| Crystal | Symmetry | Theory | Result |
|---|---|---|---|
| Cr2Sr3N8 | R-3m | r2SCAN | cell volume V (hexagonal axes) 595.2 Å³; number of formula units Z 3 |
| Zn2CaN2 | P-3m1 | optB86b-vdW | cell volume V (5 atoms) 61.45 Å³; volume per atom 12.29 Å³ |
| ReSSe | P3m1 | PBE+D3(BJ) | cell volume V 213.3 Å³; number of atoms in the cell 12 |
| IrPdCoFe3 | P3m1 | LDA | cell volume V 71.64 Å³; number of atoms in the cell 6 |